Task: estimate the r2SCAN result for Rb2Pd3US6 (space group Fmmm, no. 69).
Answer: formation energy relative to the convex hull 0.0 meV per atom, cohesive energy per atom 4.22 eV per atom, density ρ 5.01 g/cm^3 and formation enthalpy with spin-orbit coupling -1.144 eV per atom

Task: estimate the HSE06 result for N_O-Si_Ge in quartz-type germanium oxide.
Answer: binding energy Eb for Fermi level in the middle of the gap (positive = bound) -0.29 eV, binding energy Eb for Fermi level at the conduction band minimum (positive = bound) -0.41 eV and binding energy Eb for neutral pair from neutral constituents (positive = bound) -0.29 eV

Q: What does r²SCAN+rVV10 give for BaCaCdBr6 (space group P-31c, no. 163)?
A: The formation energy relative to the convex hull is 54 meV per atom, the cohesive energy per atom is 3.54 eV per atom and the density ρ is 4.07 g/cm^3.

Task: estimate the PBEsol result for MgBe3Se4 (space group P-43m).
Answer: effective mass of electrons 0.41 m0

Task: estimate the r²SCAN, Reuss's bound at 300 K result for cadmium(II) sulfide (space group P63mc, no. 186).
Answer: bulk modulus in the Reuss approximation at room temperature from the r2SCAN meta-GGA 59.3 GPa
In experiments on CdS (wurtzite, P63mc), the bulk modulus is 62.7 GPa.

Q: What does r2SCAN give for Eu2Zn2P3 (space group C2/m, no. 12)?
A: The elastic stiffness C11 is 129 GPa, the elastic stiffness C12 is 29.3 GPa, the elastic stiffness C13 is 34.7 GPa, the elastic stiffness C22 is 134 GPa, the elastic stiffness C23 is 48.8 GPa and the elastic stiffness C33 is 112 GPa.

Q: What does PET-OMat-S (machine-learned potential) give for MoZnAl2 (space group I-4m2, no. 119)?
A: The volume is 14.8 Å^3/atom.

Task: estimate the r2SCAN result for MnIrS3 (space group R-3, no. 148).
Answer: highest lattice vibrational frequency 391 cm^-1, average phonon frequency 231 cm^-1, TD derived from the average phonon frequency 444 K, largest gap in the phonon spectrum 16 cm^-1, vibrational zero-point energy 43.0 meV per atom and specific heat cv at 298 K 0.323 J/g·K

Q: What does r2SCAN give for Fe6Ge2B (space group P-62m)?
A: The density ρ is 7.97 g/cm^3, the formation energy ΔEcp relative to the most competing phases is 22 meV per atom, the cohesive energy per atom is 4.76 eV per atom and the electronic DOS g(EF) is 0.51 per eV per atom.

Q: What does r²SCAN+rVV10 give for Mn2HfSe6 (space group C2/m, no. 12) (at 600 K)?
A: The third- to second-order force ratio F3/F2 in percent at classical thermal displacements is 25, the percent of heat-carrying phonon scattering due to four-phonon processes is 11 and the percentage of lattice thermal conductivity from wave-like tunnelling is 4.

Q: What does r2SCAN give for NiCu2Zn (space group P4/mmm, no. 123)?
A: The ε2 at 3 eV excluding the intraband (Drude) term is 9.1 and the ε2 at 5 eV excluding the intraband (Drude) term is 7.0.

Q: What does HSE06 give for RbK2TeH (space group P4/mmm, no. 123)?
A: The calculated largest energy gap near the Fermi level is 3.417 eV and the calculated energy separation between the highest filled and lowest empty states is 3.417 eV.

Q: What does r²SCAN+rVV10 give for cuprous aluminum chloride (space group Pna21, no. 33)?
A: The highest lattice vibrational frequency is 522 cm^-1, the average phonon frequency is 199 cm^-1, the TD derived from the average phonon frequency is 381 K, the largest gap in the phonon spectrum is 122 cm^-1, the vibrational zero-point energy is 37.0 meV per atom and the specific heat cv at 298 K is 0.579 J/g·K.

Q: What does PBEsol give for Ag2ZnZrTe4 (space group I-4)?
A: The frequency of the lowest Γ-point optical mode (negative values denote imaginary frequencies) is 27.09 cm^-1.

Q: What does r2SCAN give for Hf2GeO2 (space group P-1, no. 2)?
A: The E_f is -2.47 eV per atom.

Q: What does r2SCAN give for Sr2IrPd3Ga4 (space group P-4m2, no. 115)?
A: The shortest Ir–Ga bond length is 2.51 Å, the shortest Pd–Ga bond length is 2.51 Å and the shortest Sr–Ga bond length is 3.33 Å.

Task: estimate the r2SCAN result for Cs3SiF7 (space group P4/mbm, no. 127).
Answer: electron DOS mass mde 0.45 m0, effective density of states at the conduction band edge at room temperature 7.6e+18 cm^-3, energy distance from the lowest conduction band to the next 0.67 eV, effective mass (holes) 2.8 m0, density-of-states mass md* for holes 16 m0 and Nv at room temperature 1.6e+21 cm^-3

Q: What does r2SCAN give for Sc3Cu2Au (space group P-3m1, no. 164)?
A: The unscreened plasma energy of the conduction electrons is 4.38 eV, the smallest principal Drude plasma energy ħω_p is 4.28 eV, the lowest plasmon energy ħω_pl is 12.65 eV, the plasmonic figure of merit −ε′/ε″ at 633 nm is 0.53, the total solar absorptance of an opaque surface is 41 % and the luminous transmittance T_lum for a 10 nm thin film is 58 %.

Task: estimate the r²SCAN+rVV10 result for Na2TlPbCl6 (space group R3, no. 146).
Answer: volume 27.4 Å^3/atom

Task: estimate the PBEsol result for La2Al2SeS3 (space group Pm, no. 6).
Answer: hole eff. mass (directional harmonic avg.) 0.734 m0, G_Hill 43.14 GPa, Hill-averaged Young's modulus 107.0 GPa, highest Γ-point phonon frequency of the simulation cell 382.4 cm^-1, Hill-averaged Poisson ratio 0.240 and longitudinal wave velocity of the polycrystalline aggregate 5.064 km s⁻¹

Q: What does r2SCAN give for AgPdO2 (space group P2/m, no. 10)?
A: The ratio of bulk modulus to shear modulus is 3.83, the compressional wave velocity is 4.84 km s⁻¹, the transverse sound velocity is 2.13 km s⁻¹, the Debye-averaged speed of sound is 2.41 km s⁻¹, the Debye temperature is 303 K and the minimum lattice thermal conductivity is 0.91 W/mK.

Q: What does r²SCAN+rVV10 give for In3Se4 (space group R-3m, no. 166)?
A: The per cent change in a-axis length for a unit-cell volume change of 1 per cent is 0.17 and the percentage lattice strain Δc/c at 1% volume dilatation is 0.66.

Q: What does r2SCAN give for Ba6MgZn2 (space group Immm, no. 71)?
A: The net magnetic moment μ is 0.06 μB/atom.

Task: estimate the r2SCAN result for Mg2HfRh4Ga (space group P4/mmm, no. 123).
Answer: ε2 at 0.5 eV excluding the intraband (Drude) term 26, ε2 at 0.75 eV excluding the intraband (Drude) term 28, ε2 at 1 eV excluding the intraband (Drude) term 30, ε2 at 1.25 eV excluding the intraband (Drude) term 29, ε2 at 1.5 eV excluding the intraband (Drude) term 23 and ε2 at 2 eV excluding the intraband (Drude) term 19